Task: estimate the DFT (LDA) result for CsPN2 [Fd-3m, No. 227] (remark: without LO-TO splitting).
Answer: highest Γ-point phonon frequency 1197 cm⁻¹

Task: estimate the DFT-PBEsol result for LaPbO2Cl [I4mm, No. 107] (remark: without LO-TO splitting).
Answer: highest Γ-point phonon frequency 437 cm⁻¹

Q: What does r2SCAN+D3(BJ) give for TaSnS2Se2 [P3m1, No. 156] (remark: without LO-TO splitting)?
A: The highest Γ-point phonon frequency is 363 cm⁻¹.